First-principles data

We ran r2SCAN on Mg4PtAu3Ga2 (C2, No. 5) and found that its unit cell volume is 368.7 Å³ and its number of atoms in the cell is 20.
When Zr2SnSe6 (P-31m, No. 162) is calculated with optB88-vdW, the cell volume V (Z = 1) is 237.5 Å³.
When ZrScAg8 (C2/m, No. 12) is calculated with PBEsol, the conventional cell volume (Z = 2) is 350.9 Å³.
We ran PBEsol on Pd7Sn8 (P2/m) and found that its unit-cell volume (Z = 1) is 294.5 Å³.
We ran HSE06 on RbPS2 (Cc, No. 9) and found that its unit-cell volume (16 atoms) is 508.0 Å³ and its volume per atom is 31.75 Å³.
When Li2InGaSe4 (I-4, No. 82) is calculated with B3LYP, the unit cell volume is 414.7 Å³ and the number of formula units Z is 2.
We ran r2SCAN on MgTe (F-43m, No. 216) and found that its unit cell volume is 270.4 Å³ and its number of formula units Z is 4.
When Ba5SrZn6 (Cmmm, No. 65) is calculated with r2SCAN, the volume of the unit cell is 795.4 Å³, the number of atoms in the cell is 24 and the volume per atom is 33.14 Å³.